monoclinic CoFeP4 [No. 10] was studied in r2SCAN, where its cell volume (Z = 1) equals 76.92 Å³. tetragonal Al2Se5 [No. 87] was studied in r2SCAN, where its unit-cell volume (14 atoms) equals 352.6 Å³ and its volume per atom equals 25.19 Å³. orthorhombic NbTa3W2 [No. 35] was studied in MACE-MPA-0 (machine-learned potential), where its cell volume equals 210.5 Å³ and its number of formula units Z equals 2. Within r2SCAN, monoclinic AgAu2Pd3Sn6 [No. 12] is found to have a unit cell volume (Z = 2) of 512.6 Å³ and a volume per atom of 21.36 Å³. Within PET-MAD (a learned potential that was trained on r2SCAN), at its own relaxed structure and not DFT's, rock-salt FNa is found to have a unit cell volume of 96.96 Å³ and a number of atoms in the cell of 8. Within PET-MAD-S 1.6 (machine-learned potential), orthorhombic AlGaHf [No. 51] is found to have a conventional cell volume (Z = 2) of 103.1 Å³ and a volume per atom of 17.18 Å³. Within MACE-MPA-0 (machine-learned potential), orthorhombic Fe3Ni5Pt4 [No. 47] is found to have a cell volume V (12 atoms) of 155.7 Å³ and a volume per atom of 12.98 Å³. Within HISS, Ti3SiO [Cmcm] is found to have a unit cell volume (Z = 4) of 253.7 Å³. CuAuO(SeO3) [P21/c] was studied in r2SCAN+rVV10, where its volume of the conventional unit cell (Z = 4) equals 391.4 Å³. Within PBEsol, tetragonal InNi2U2 [No. 127] is found to have a volume of the conventional unit cell of 182.2 Å³ and a number of formula units Z of 2. Within vdW-DF-cx, triclinic AuCs2CuSSe [No. 1] is found to have a conventional cell volume (6 atoms) of 213.3 Å³. Within r2SCAN, rhombohedral F6O6Sr6Te [No. 148] is found to have a volume of the conventional unit cell (hexagonal axes) of 920.5 Å³, a number of formula units Z of 3 and a volume per atom of 16.15 Å³. orthorhombic GeO4Sn [No. 65] was studied in MACE-MPA-0+D3(BJ) (machine-learned potential), where its volume of the conventional unit cell (12 atoms) equals 131.4 Å³. Within r2SCAN, monoclinic BiCsO7P2 [No. 8] is found to have a unit cell volume (22 atoms) of 391.4 Å³ and a volume per atom of 17.79 Å³. Within optB88-vdW, Ir2NiSi6 [I4/mmm] is found to have a conventional cell volume (Z = 2) of 274.4 Å³. triclinic C18H4F4N4S4 [No. 2] was studied in rVV10, where its cell volume V equals 406.9 Å³, its number of formula units Z equals 1 and its volume per atom equals 11.97 Å³. Within r2SCAN+rVV10, trigonal LiO3P [No. 144] is found to have a unit cell volume (Z = 3) of 187.1 Å³. Within r2SCAN, cubic LiNi2Si [No. 225] is found to have a conventional cell volume of 165.1 Å³ and a number of atoms in the cell of 16. orthorhombic IrSbSe [No. 29] was studied in r2SCAN, where its unit cell volume (Z = 4) equals 241.7 Å³. 1T-Se2Ti was studied in r2SCAN-L, where its volume of the unit cell (Z = 1) equals 69.21 Å³ and its volume per atom equals 23.07 Å³. orthorhombic GeSi [No. 44] was studied in PBEsol, where its unit cell volume equals 179.9 Å³ and its number of formula units Z equals 4. Within r2SCAN, tetragonal Ba2CsNbO5 [No. 140] is found to have a unit-cell volume of 712.4 Å³ and a number of atoms in the cell of 36. Fe3Zn2 [P-1] was studied in r2SCAN, where its volume of the unit cell (Z = 2) equals 125.0 Å³. Within r2SCAN, Mg2CdS3 [Fdd2] is found to have a cell volume V (96 atoms) of 2258 Å³.